compound & space group & functional & remark & result \\
\hline
Mg3CdHgSSe4 & Pm & DFT (PBEsol) & - & cell volume V 527.2 Å³; number of formula units Z 2; volume per atom 26.36 Å³ \\
Ir2Nb9N8 & R3m & DFT (r2SCAN) & - & unit-cell volume (hexagonal axes) 661.8 Å³; number of formula units Z 3 \\
rhombohedral YFeB$_{2}$O$_{6}$ & R-3 & DFT (r2SCAN) & not the ground state & unit cell volume (hexagonal axes) 311.0 Å³; number of atoms in the cell 30 \\
orthorhombic La$_{2}$Zn$_{3}$Si & Fmmm & hybrid DFT (HSE06) & - & cell volume 1099 Å³; number of atoms in the cell 48 \\